First-principles data

Crystal, Space group, Functional, Result
TaSiC₂, P4̄m2, PET-OMAD-S (machine-learned potential), cell volume (Z = 2) 97.39 Å³
Ag3InP2O8, C2/m, r2SCAN, cell volume (28 atoms) 355.1 Å³
omega-Ta, -, SCAN, cell volume (3 atoms) 53.69 Å³
NbWMo2S8, P-6m2, rVV10, cell volume 226.8 Å³; number of formula units Z 1